Calculated properties

r²SCAN+rVV10 predicts that tetragonal NbP(001) on top of trigonal Cs2PtC2(11-20) has a dipole potential step across the interface of 2.47 eV.